[HSE06+D3] Be3I4Br2 in Pna21: unit-cell volume (36 atoms) = 1020 Å³
[PBEsol] Se₆Sn₇Te in C2/m, no. 12: unit-cell volume = 755.3 Å³, number of formula units Z = 2
[r2SCAN] Be2Si2P3As in C2: cell volume V = 275.5 Å³, number of formula units Z = 2, volume per atom = 17.22 Å³
[PBE] rhombohedral BaTiO3 in R3m: volume of the conventional unit cell (hexagonal axes) = 203.1 Å³, number of atoms in the cell = 15
[PBE] AlInP₂ in P3m1, no. 156: unit-cell volume = 93.95 Å³, number of formula units Z = 1
[PET-MAD-S 1.6 (machine-learned potential)] AgAu₆In in P6̄m2, no. 187: volume of the unit cell = 145.7 Å³, number of atoms in the cell = 8
[r2SCAN] CuNi₆S₈ in R3̄, no. 148: unit cell volume (hexagonal axes, Z = 3) = 711.0 Å³
[r2SCAN] Au₆GeIn in Pmmm, no. 47: cell volume = 147.9 Å³, number of atoms in the cell = 8, volume per atom = 18.48 Å³
[GFN1-xTB (tight binding)] S₃Ti₂ in R3̄, no. 148 (remark: doubtful: it relaxed to a cell whose proportions differ from the given one's by over 8%): volume of the conventional unit cell (hexagonal axes, 30 atoms) = 533.7 Å³
[r²SCAN+rVV10] Mo3VTe8 in Pmm2: unit cell volume = 308.5 Å³, number of atoms in the cell = 12, volume per atom = 25.70 Å³
[PW91] O₅Ti₄ in I4/m, no. 87: unit cell volume = 183.5 Å³, number of formula units Z = 2
[PBEsol] AsHf₃Se₃ in P6₃/m, no. 176: volume of the conventional unit cell (Z = 2) = 336.4 Å³
[r²SCAN-L] AsNaS₂ in P2₁/c, no. 14: unit-cell volume = 375.0 Å³, number of formula units Z = 4
[PBEsol] ZnHgS2 in Pmc21: unit cell volume = 177.0 Å³, number of atoms in the cell = 8
[PBE+U] NdO₉Sr₃V₂ in P6₃/mmc, no. 194: unit cell volume = 435.6 Å³, number of atoms in the cell = 30
[PBE] rock-salt CTi: volume of the conventional unit cell = 81.42 Å³, number of atoms in the cell = 8
[PBEsol] MnTe₂Zn in P3̄m1, no. 164 (remark: not the ground state): unit cell volume = 90.33 Å³, number of atoms in the cell = 4, volume per atom = 22.58 Å³
[PET-OMAD-S (machine-learned potential)] Tl2S in P-3m1: volume of the unit cell (3 atoms) = 87.85 Å³
[PBEsol] BTa₂ in I4/mcm, no. 140: unit-cell volume (Z = 4) = 160.7 Å³, volume per atom = 13.39 Å³
[PET-MAD-S 1.6 (machine-learned potential)] AsMgSbSi in I2₁2₁2₁, no. 24: cell volume V (Z = 4) = 426.8 Å³, volume per atom = 26.68 Å³
[r2SCAN] Co2Pd14S7 in Fmm2: conventional cell volume (92 atoms) = 1428 Å³
[GAM] N₄Zr₃ in Pnma, no. 62: cell volume V = 356.7 Å³, number of formula units Z = 4
[TM] AlB₄P₅ in R3m, no. 160: volume of the conventional unit cell (hexagonal axes) = 387.5 Å³, number of atoms in the cell = 30
[rVV10] CuIr₂Pt in P4/mmm, no. 123: cell volume (4 atoms) = 58.38 Å³, volume per atom = 14.59 Å³